We ran rVV10 on SrSb4O6Br2 (space group I4/mmm) and found that its unit cell volume is 483.2 Å³ and its number of formula units Z is 2.
We ran PBEsol on GaAlN2 (space group No. 123) and found that its unit cell volume is 35.46 Å³, its number of formula units Z is 1 and its volume per atom is 8.866 Å³.
We ran PBE on Ba2ZrTaO6 (space group Fm-3m) and found that its unit cell volume (40 atoms) is 582.6 Å³.
When Zn4S3Se (space group No. 156) is calculated with PBEsol, the unit cell volume is 160.1 Å³ and the number of formula units Z is 1.
When ordered Cd0.75Hg0.25S0.5Se0.5 (space group No. 25) is calculated with mBEEF, the unit cell volume (8 atoms) is 220.8 Å³ and the volume per atom is 27.60 Å³.
When CuIn31O32 (space group No. 107) is calculated with r2SCAN, the unit cell volume (128 atoms) is 2323 Å³.
When ordered Mg0.5Hg0.5S (space group No. 115) is calculated with PBE, the unit cell volume is 99.58 Å³, the number of atoms in the cell is 4 and the volume per atom is 24.89 Å³.
We ran SevenNet-0+D3(BJ) (machine-learned potential) on AsTaO4 (space group No. 36) and found that its unit cell volume is 312.1 Å³ and its number of formula units Z is 4.
When CsAsF4 (cesium tetrafluoroarsenate(III)) (space group No. 4) is calculated with r2SCAN, the unit cell volume (Z = 2) is 251.0 Å³.
We ran r2SCAN on Lu2N (space group No. 164) and found that its unit cell volume is 56.42 Å³ and its number of formula units Z is 1.
When ZnSi2Bi2 (space group No. 1) is calculated with r2SCAN+rVV10, the unit cell volume is 2030 Å³, the number of formula units Z is 16 and the volume per atom is 25.38 Å³.
When Ru3O4 (space group No. 2) is calculated with r2SCAN, the unit cell volume is 760.9 Å³ and the number of atoms in the cell is 70.